At the LAK level, W3MoCrN5 (tungsten molybdenum chromium nitride) in P3m1 (remark: doubtful; another spin order may be lower) shows a magnetic moment per formula unit of 2.04 μB. According to HSE06 hybrid DFT, zircon (ZrSiO4) has a magnetic moment per formula unit of 0.00 μB. According to r2SCAN meta-GGA, V3Ru4Si (vanadium ruthenium silicide) in Im-3m has a magnetic moment per formula unit of 2.6 μB. At the OFR2 level, rutile ferrous fluoride (remark: in its own antiferromagnetic order) shows a magnetic moment per formula unit of 0.00 μB.